First-principles data

Crystal  Space group  Case  Functional  Remark  Result
ScNbNi2Sn2  R3m  -  DD-RSH-CAM with spin-orbit coupling  -  calculated band gap 0.32 eV
Hf2MgSc2  P-3m1, #164  -  r2SCAN meta-GGA  -  energy of formation 0.01 eV/atom
C30H34O8  C2, #5  -  r2SCAN+rVV10  -  mean Bader charge (C) 0.25 e; mean Bader charge (H) 0.04 e; mean Bader charge (O) -1.10 e
CmS2  P21/m, #11  -  HSE06 hybrid DFT  -  largest spin moment on one atom 6.735 μB
Ga5Ba4  P63/mmc, #194  -  r2SCAN meta-GGA  -  states at the Fermi level per eV per atom of its element (Ba 5d) 0.58; states at the Fermi level per eV per atom of its element (Ga 4s) 0.026; states at the Fermi level per eV per atom of its element (Ga 4p) 0.27
Ag5V2O8  P1  -  r2SCAN meta-GGA  -  energy of formation -1.29 eV/atom
Th2Se5  Pbcn, #60  point defect P_Se, Wyckoff 8d, x = 0.13, y = 0.39, z = 0.12  HSE06 hybrid DFT  -  transition level above valence band (0/-1) 0.00 eV; transition level below conduction band (0/-1) 1.36 eV
Al2Si2O7  C2/m, #12  (111) slab  r2SCAN meta-GGA  perhaps lowered by a distortion  surface energy 0.71 J/m2